Simulation summary

Ag2CrO2 [P-3m1] was studied in PBEsol, where its wavenumber of the lowest-lying optical phonon at the Brillouin zone centre (negative if imaginary) equals 50.94 cm-1.